DFT results

Task: estimate the r²SCAN + SOC result for Ti2Fe3Ir (space group P63/mmc).
Answer: orbital magnetic moment of iron with spins along c 0.068 Bohr magnetons and Fe orbital moment for magnetization along the a axis 0.088 Bohr magnetons

Q: What does HSE06 hybrid DFT give for PaTiI6 (space group P-31m)?
A: The calculated minimum direct band gap is 2.12 eV.

Q: What does r2SCAN meta-GGA give for Al7C3N3 (space group P63mc)?
A: The stiffness coefficient c11 is 338 GPa, the stiffness coefficient c12 is 136 GPa, the stiffness coefficient c13 is 66.7 GPa, the stiffness coefficient c33 is 411 GPa and the stiffness coefficient c44 is 105 GPa.

Q: What does r2SCAN meta-GGA give for TiFeNi14 (space group P4/mmm, No. 123)?
A: The intraband plasma frequency is 3.75 eV, the vF,rms is 2.28 ×10⁵ m/s, the λ × ρ0 is 11.0 ×10⁻¹⁶ Ω m², the lowest Drude plasma frequency is 3.10 eV, the maximum plasma frequency is 4.04 eV and the figure of merit ρλ along the optimal transport axis is 10.1 ×10⁻¹⁶ Ω m².